At the r²SCAN+rVV10 shifted to the HSE06 gap level, Au(O2)F4 in P-1 shows a n at 589 nm along the indicatrix axis 31° from the crystallographic c axis of 0.50, a refractive index at 589 nm for light polarized at 16° to a of 0.62 and a n (λ = 589 nm, E at 24° to b) of 1.72.
According to r²SCAN+rVV10 shifted to the HSE06 gap, KC4O3SF9 in P-1 has a n(589 nm, E ⊥ ab) of 1.47, a refractive index along the b axis at 589 nm of 1.48 and a refractive index at 589 nm for light polarized at 3° to a of 1.50.
According to r²SCAN+U shifted to the HSE06 gap, Na3UI2Br6 in C2/m has a n at 589 nm along the indicatrix axis 44° from the crystallographic c axis of 1.50, a refractive index along the b axis at 589 nm of 1.86 and a refractive index at 589 nm for light polarized at 45° to a of 2.32.
According to r²SCAN+rVV10 shifted to the HSE06 gap, CsKPtH2 in R3m has an ordinary refractive index at 589 nm of 2.07 and a nc(589 nm) of 1.90.
At the r²SCAN+rVV10 shifted to the HSE06 gap level, CH7N3O4S in P21/c shows a n at 589 nm along the indicatrix axis 44° from the crystallographic c axis of 1.58, a refractive index along the b axis at 589 nm of 1.58 and a refractive index at 589 nm for light polarized at 14° to a of 1.65.
Experiment gives AgAlSe2 (chalcopyrite, I-42d) a refractive index of 2.47. At the r²SCAN shifted to the HSE06 gap level, AgAlSe2 in R-3m shows an ordinary refractive index at 589 nm of 2.80 and a nc(589 nm) of 3.06.
Experiment gives PbTiO3 (P4mm) a refractive index of 2.6676 (at 632.8 nm, in the basal plane, 298 K) and a refractive index of 2.5623 (at 1152 nm, along c, 298 K). According to r²SCAN shifted to the HSE06 gap, macedonite (PbTiO3) has an ordinary refractive index at 589 nm of 2.46 and a nc(589 nm) of 2.47.
According to r²SCAN+U+rVV10 shifted to the HSE06 gap, NiFeCl5 in C2/c has a refractive index at 589 nm for light polarized at 3° to a of 2.04, a refractive index along the b axis at 589 nm of 2.15 and a refractive index at 589 nm nearly normal to the ab plane of 2.20.
According to r²SCAN+rVV10 shifted to the HSE06 gap, Na3AcS3 in R-3 has an ordinary refractive index at 589 nm of 2.06 and a nc(589 nm) of 2.05.
According to r²SCAN+rVV10 shifted to the HSE06 gap, C8H18Si2 in P21/c has a refractive index at 589 nm for light polarized at 35° to a of 1.56, a refractive index along the b axis at 589 nm of 1.60 and a n at 589 nm along the indicatrix axis 19° from the crystallographic c axis of 1.68.
According to r²SCAN shifted to the HSE06 gap, TlGaGeF6 in C2 has a refractive index along the b axis at 589 nm of 1.61, a refractive index at 589 nm nearly normal to the ab plane of 1.63 and a refractive index at 589 nm for light polarized at 3° to a of 1.64.
At the r²SCAN shifted to the HSE06 gap level, Li3Y3HfS8 in R-3m shows an ordinary refractive index at 589 nm of 2.55 and a nc(589 nm) of 2.38.
At the r²SCAN shifted to the HSE06 gap with spin–orbit coupling level, PbLu2F8 in C2/m shows a refractive index at 589 nm nearly normal to the ab plane of 1.69, a refractive index at 589 nm for light polarized at 9° to a of 1.70 and a refractive index along the b axis at 589 nm of 1.72.
According to r²SCAN+U shifted to the HSE06 gap, LuMnF5 in C2/c has a n at 589 nm along the indicatrix axis 3° from the crystallographic c axis of 1.46, a 589 nm index of refraction with vibration direction approximately normal to (100) of 1.48 and a refractive index along the b axis at 589 nm of 1.48.
According to r²SCAN shifted to the HSE06 gap, PdSbO4 in P2/c has a n at 589 nm along the indicatrix axis 33° from the crystallographic c axis of 3.40, a refractive index along the b axis at 589 nm of 3.38 and a refractive index at 589 nm for light polarized at 29° to a of 4.99.
In experiments on BeAl2O4 (Pnma), the refractive index is 1.75 (chrysoberyl, gemstone, birefringent) and the refractive index is 1.748 (chrysoberyl, natural mineral). According to r²SCAN shifted to the HSE06 gap, olivine-type BeAl2O4 has a n (E ∥ a, λ = 589 nm) of 1.70, a refractive index along the b axis at 589 nm of 1.71 and a nc(589 nm) of 1.70.